{"compound": "RbKLi2Te2", "space_group": "P4mm", "method": "PBEsol on HSE06 bands + spin-orbit coupling", "electron mobility at 300 K (mean over directions) [cm²/(V s)]": 97.70, "electron mobility at 300 K (in the basal plane) [cm²/(V s)]": 98.78, "electron mobility at 300 K (along c) [cm²/(V s)]": 95.54}
{"compound": "MgZn2O3", "space_group": "I-4m2", "system": "external pressure of 5 GPa", "method": "PBEsol on HSE06 bands + spin-orbit coupling", "electron mobility at 300 K (mean over directions) [cm²/(V s)]": 219.8, "electron mobility at 300 K (in the basal plane) [cm²/(V s)]": 222.4, "electron mobility at 300 K (along c) [cm²/(V s)]": 214.5}
{"compound": "orthorhombic SiS2", "space_group": "Ibam", "system": "-1.5% uniaxial strain along [010]", "method": "PBEsol on HSE06 bands + spin-orbit coupling", "electron mobility at 300 K (mean over directions) [cm²/(V s)]": 80.88, "electron mobility at 300 K (along the stress) [cm²/(V s)]": 82.68, "electron mobility at 300 K (across the stress, on average) [cm²/(V s)]": 79.99, "hole mobility at 300 K (mean over directions) [cm²/(V s)]": 28.02, "hole mobility at 300 K (along the stress) [cm²/(V s)]": 9.973, "hole mobility at 300 K (across the stress, on average) [cm²/(V s)]": 37.04}
{"compound": "AlB2N3", "space_group": "Cm", "system": "external pressure of 8 GPa", "method": "PBEsol on HSE06 bands + spin-orbit coupling", "electron mobility at 300 K (mean over directions) [cm²/(V s)]": 100.5}